Computed values

[HSE06 with spin–orbit coupling] InAl3Te4 in P63mc, holes: Seebeck coefficient at 300 K and a carrier concentration of 1e+18 cm⁻³ = 424 uV/K, Seebeck coefficient at 300 K and a carrier concentration of 1e+19 cm⁻³ = 227 uV/K
[HSE06 with spin–orbit coupling] LiBaGe2 in Pnma, electrons: Seebeck coefficient at 300 K and a carrier concentration of 1e+18 cm⁻³ = 1 uV/K, Seebeck coefficient at 300 K and a carrier concentration of 1e+19 cm⁻³ = 1 uV/K, Seebeck coefficient at 300 K and a carrier concentration of 1e+20 cm⁻³ = 1 uV/K, Seebeck coefficient at 300 K and a carrier concentration of 1e+21 cm⁻³ = 3 uV/K
[HSE06 with spin–orbit coupling] Ba3Ag2Te4 in C2/m, electrons: Seebeck coefficient at 300 K and a carrier concentration of 1e+18 cm⁻³ = -451 uV/K, Seebeck coefficient at 300 K and a carrier concentration of 1e+19 cm⁻³ = -259 uV/K, Seebeck coefficient at 300 K and a carrier concentration of 1e+20 cm⁻³ = -105 uV/K, Seebeck coefficient at 300 K and a carrier concentration of 1e+21 cm⁻³ = -24 uV/K
[HSE06 with spin–orbit coupling] Zn3InAlO6 in R3m, n-type carriers: Seebeck coefficient at 300 K and a carrier concentration of 1e+18 cm⁻³ = -341 uV/K, Seebeck coefficient at 300 K and a carrier concentration of 1e+19 cm⁻³ = -158 uV/K, Seebeck coefficient at 300 K and a carrier concentration of 1e+20 cm⁻³ = -44 uV/K
[r2SCAN with spin–orbit coupling] RbLaF4 in Pnma, hole carriers (remark: The holes are so heavy that they may hop rather than move in bands, which the calculation assumes): Seebeck coefficient at 300 K and a carrier concentration of 1e+18 cm⁻³ = 828 uV/K, Seebeck coefficient at 300 K and a carrier concentration of 1e+19 cm⁻³ = 629 uV/K, Seebeck coefficient at 300 K and a carrier concentration of 1e+20 cm⁻³ = 431 uV/K, Seebeck coefficient at 300 K and a carrier concentration of 1e+21 cm⁻³ = 231 uV/K
[HSE06 with spin–orbit coupling] hexagonal yttrium fluorosulfide, n-type carriers: Seebeck coefficient at 300 K and a carrier concentration of 1e+18 cm⁻³ = -559 uV/K, Seebeck coefficient at 300 K and a carrier concentration of 1e+19 cm⁻³ = -362 uV/K, Seebeck coefficient at 300 K and a carrier concentration of 1e+20 cm⁻³ = -175 uV/K, Seebeck coefficient at 300 K and a carrier concentration of 1e+21 cm⁻³ = -53 uV/K
[r2SCAN with spin–orbit coupling] potassium metaborate in R-3c, hole carriers: Seebeck coefficient at 300 K and a carrier concentration of 1e+18 cm⁻³ = 655 uV/K, Seebeck coefficient at 300 K and a carrier concentration of 1e+19 cm⁻³ = 457 uV/K, Seebeck coefficient at 300 K and a carrier concentration of 1e+20 cm⁻³ = 263 uV/K, Seebeck coefficient at 300 K and a carrier concentration of 1e+21 cm⁻³ = 94 uV/K
[r2SCAN with spin–orbit coupling] LiLa2VO6 in P-1, hole carriers: Seebeck coefficient at 300 K and a carrier concentration of 1e+18 cm⁻³ = 725 uV/K, Seebeck coefficient at 300 K and a carrier concentration of 1e+19 cm⁻³ = 527 uV/K, Seebeck coefficient at 300 K and a carrier concentration of 1e+20 cm⁻³ = 331 uV/K, Seebeck coefficient at 300 K and a carrier concentration of 1e+21 cm⁻³ = 149 uV/K
[HSE06 with spin–orbit coupling] NaBC6H3F5 in P21, n-type carriers: Seebeck coefficient at 300 K and a carrier concentration of 1e+18 cm⁻³ = -444 uV/K, Seebeck coefficient at 300 K and a carrier concentration of 1e+19 cm⁻³ = -251 uV/K, Seebeck coefficient at 300 K and a carrier concentration of 1e+20 cm⁻³ = -90 uV/K
[HSE06 with spin–orbit coupling] Ag9GaS6 in P1, hole carriers: Seebeck coefficient at 300 K and a carrier concentration of 1e+18 cm⁻³ = 569 uV/K, Seebeck coefficient at 300 K and a carrier concentration of 1e+19 cm⁻³ = 371 uV/K, Seebeck coefficient at 300 K and a carrier concentration of 1e+20 cm⁻³ = 180 uV/K, Seebeck coefficient at 300 K and a carrier concentration of 1e+21 cm⁻³ = 67 uV/K
[r2SCAN with spin–orbit coupling] wakefieldite-(Nd) (neodymium vanadate), hole carriers: Seebeck coefficient at 300 K and a carrier concentration of 1e+18 cm⁻³ = 780 uV/K, Seebeck coefficient at 300 K and a carrier concentration of 1e+19 cm⁻³ = 582 uV/K, Seebeck coefficient at 300 K and a carrier concentration of 1e+20 cm⁻³ = 384 uV/K, Seebeck coefficient at 300 K and a carrier concentration of 1e+21 cm⁻³ = 194 uV/K
[HSE06 with spin–orbit coupling] GaH2(BH4) in C2/c, electrons: Seebeck coefficient at 300 K and a carrier concentration of 1e+18 cm⁻³ = -487 uV/K, Seebeck coefficient at 300 K and a carrier concentration of 1e+19 cm⁻³ = -296 uV/K, Seebeck coefficient at 300 K and a carrier concentration of 1e+20 cm⁻³ = -151 uV/K, Seebeck coefficient at 300 K and a carrier concentration of 1e+21 cm⁻³ = -58 uV/K